First-principles data

## willemite-II Si3N4 [I-43d]
GFN1-xTB (tight binding) results
conventional cell volume (Z = 4): 291.9 Å³
volume per atom: 10.43 Å³

## tetragonal V2S [P4/nmm]
rVV10 results
conventional cell volume (Z = 2): 88.35 Å³

## Sb3Te2 [R-3m]
r2SCAN results
conventional cell volume (hexagonal axes): 480.9 Å³
number of formula units Z: 3
volume per atom: 32.06 Å³

## rhombohedral MoRu3Ge4 [R3]
MACE-MPA-0 (machine-learned potential) results
conventional cell volume (hexagonal axes, 24 atoms): 354.4 Å³

## orthorhombic BeCdSSe [Pmc21]
PET-OMAD-S (machine-learned potential) results
conventional cell volume: 162.8 Å³
number of formula units Z: 2

## Ti4N [Cmmm]
r2SCAN results
conventional cell volume: 145.8 Å³
number of formula units Z: 2

## Sr2MgGa3 [Cm]
PBEsol results
conventional cell volume: 294.3 Å³
number of formula units Z: 2

## SrCa3Mn2O8 [P4mm]
r2SCAN+U results
conventional cell volume: 165.8 Å³
number of formula units Z: 1

## monoclinic Pt5B2 [C2/c]
r2SCAN+rVV10 results
conventional cell volume (Z = 4): 358.7 Å³
volume per atom: 12.81 Å³

## tetragonal HfTaZnGa [I-4m2]
HSE06 results
conventional cell volume (8 atoms): 136.4 Å³
volume per atom: 17.05 Å³

## tetragonal Li3PO4 [I-42m]
r2SCAN results
conventional cell volume: 152.9 Å³
number of formula units Z: 2

## orthorhombic Zn2SSe [Pmc21]
PBEsol results
conventional cell volume: 166.3 Å³
number of formula units Z: 2
volume per atom: 20.79 Å³